Simulation summary

compound; space group; theory; result
monoclinic Zn₃Ge₃P₃Sb₂As; Cm; MACE-MPA-0 (machine-learned potential); "unit cell volume 575.3 Å³; number of formula units Z 2"
YGaO3; C2/m; SevenNet-l3i5 (machine-learned potential); "unit cell volume 259.3 Å³; number of formula units Z 4; volume per atom 12.96 Å³"
tetragonal Sc₂Ir₃PdSi₄; P4̄m2; DFT (r2SCAN); "cell volume V 158.7 Å³; number of formula units Z 1"
Ba4CaMo3O12; Immm; r2SCAN+U; "cell volume V 566.8 Å³; number of atoms in the cell 40"
trigonal BiAlIrO₆; P312; DFT (r2SCAN); cell volume V (9 atoms) 108.9 Å³
Ga2AlSb3; P3m1; DFT (PBEsol); "conventional cell volume 172.9 Å³; number of atoms in the cell 6; volume per atom 28.82 Å³"
trigonal KBiTeO₆; P312; DFT (r2SCAN); cell volume (9 atoms) 150.6 Å³
tetragonal LaOI (lanthanum oxyiodide); P4/nmm; rev-vdW-DF2; unit-cell volume (Z = 2) 157.2 Å³
monoclinic Li₂BaSiSSe₃; Cm; DFT (r2SCAN); "volume of the conventional unit cell 393.7 Å³; number of atoms in the cell 16"
cubic LiScCo₄Se₈; F4̄3m; DFT (PBEsol); "volume of the conventional unit cell 1056 Å³; number of formula units Z 4; volume per atom 18.86 Å³"
orthorhombic MgZn₂Se₃; Cmc2₁; hybrid DFT (HSE06); "conventional cell volume 581.3 Å³; number of atoms in the cell 24; volume per atom 24.22 Å³"
trigonal Cd₂HgZn₃Te₆; P3m1; r2SCAN+SOC; "cell volume V 381.8 Å³; number of formula units Z 1"
cubic ZrRhSb; F4̄3m; DFT (r2SCAN); "cell volume 249.9 Å³; number of atoms in the cell 12"
hexagonal Ti₃V₂Si₃; P6₃/mcm; DFT (PBEsol); unit cell volume (16 atoms) 223.8 Å³
orthorhombic GaAl₂Sb₃; Imm2; PET-MAD-S 1.6 (machine-learned potential); "cell volume V 352.2 Å³; number of atoms in the cell 12; volume per atom 29.35 Å³"
Hg2SiGeP4; I-4; DFT (LDA); cell volume V (16 atoms) 335.0 Å³
orthorhombic Fe₅Pd; Cmmm; DFT (r2SCAN); "volume of the unit cell 150.2 Å³; number of atoms in the cell 12"
tetragonal MgZnTe₂; P4̄m2; r2SCAN+D4; "unit cell volume 245.9 Å³; number of atoms in the cell 8"
tetragonal CaPrSe₂; P4/mmm; DFT (r2SCAN); "unit cell volume 107.1 Å³; number of atoms in the cell 4"
trigonal RbHgBiF₆; P312; DFT (r2SCAN); "conventional cell volume 189.6 Å³; number of atoms in the cell 9"
tetragonal TiCuGeSi; P4/nmm; DFT (PBEsol); volume of the conventional unit cell (Z = 2) 112.2 Å³
orthorhombic Ba₄ZnCd₃Sn₄; Imm2; HISS; "unit cell volume 810.1 Å³; number of formula units Z 2"
rhombohedral BiSbSe₃; R3m; PBE+D3(BJ); unit cell volume (hexagonal axes, 15 atoms) 407.9 Å³
orthorhombic Mg₃Zn₂O₅; Immm; DFT (r2SCAN); "cell volume 189.3 Å³; number of atoms in the cell 20"
Mo3Pt2N; P4132; DFT (r2SCAN); "cell volume V 321.6 Å³; number of atoms in the cell 24"
In3GaP2As2; Amm2; DFT (r2SCAN); "volume of the conventional unit cell 410.3 Å³; number of formula units Z 2; volume per atom 25.65 Å³"
tetragonal SrCo₂V₂O₈ (strontium cobalt vanadate); I4₁/acd; r2SCAN+U; "unit-cell volume 1269 Å³; number of atoms in the cell 104"
tetragonal Zn₂AsBr; I4̄2d; DFT (PBEsol); "volume of the conventional unit cell 390.1 Å³; number of formula units Z 4; volume per atom 24.38 Å³"
trigonal BaV₃S₆I₂; P321; r2SCAN+rVV10; "unit cell volume 334.4 Å³; number of atoms in the cell 12; volume per atom 27.87 Å³"
tetragonal Nb₆WPd; I4/mmm; DFT (PBEsol); "unit cell volume 270.9 Å³; number of formula units Z 2"
monoclinic KLiHfTe₃; P2₁/m; r2SCAN+rVV10; "unit cell volume 371.8 Å³; number of atoms in the cell 12"
trigonal Rb₃TmNb₂O₈; P3̄m1; DFT (r2SCAN); unit cell volume (Z = 1) 257.6 Å³